PBEsol predicts that HfVMo2N4 [P3m1] has a cell volume of 79.08 Å³ and a number of formula units Z of 1.